According to MACE-MPA-0 (machine-learned potential), cubic BaEu3O4 (space group #221) has a conventional cell volume of 144.7 Å³ and a number of atoms in the cell of 8.

According to r²SCAN, hexagonal Ca5MgPb3 (space group #193) has a conventional cell volume (Z = 2) of 536.6 Å³.

According to MACE-MPA-0 (machine-learned potential), Ba4Se3Te (space group Pmmm) has a conventional cell volume of 311.0 Å³ and a number of atoms in the cell of 8.

At the PET-OMat-S (machine-learned potential) level, hexagonal ZrSiC2 (space group #186) shows a conventional cell volume (8 atoms) of 108.5 Å³.

At the r²SCAN level, Mn5AgGe4 (space group Pmm2) shows a conventional cell volume (Z = 1) of 156.5 Å³ and a volume per atom of 15.65 Å³.

At the PET-OMat-S+D3(BJ) (machine-learned potential) level, orthorhombic SiS2 (space group #72) shows a conventional cell volume (12 atoms) of 285.4 Å³.

At the MACE-MPA-0 (machine-learned potential) level, orthorhombic MgCdB4 (space group #47) shows a conventional cell volume of 61.78 Å³ and a number of formula units Z of 1.

At the PET-OMat-S (machine-learned potential) level, trigonal WMo2CrN4 (space group #164) shows a conventional cell volume (8 atoms) of 77.97 Å³.

According to SOGGA11, SrAlSn3 (space group I4mm) has a conventional cell volume of 304.3 Å³, a number of formula units Z of 2 and a volume per atom of 30.43 Å³.

At the N12 level, monoclinic BaCF (space group #12) shows a conventional cell volume of 251.9 Å³ and a number of atoms in the cell of 12.

At the HSE12+SOC level, La12Zn3Al (space group P4/mmm) shows a conventional cell volume (16 atoms) of 503.7 Å³.

According to r²SCAN, orthorhombic KBe2AsH2 (space group #63) has a conventional cell volume (24 atoms) of 379.4 Å³ and a volume per atom of 15.81 Å³.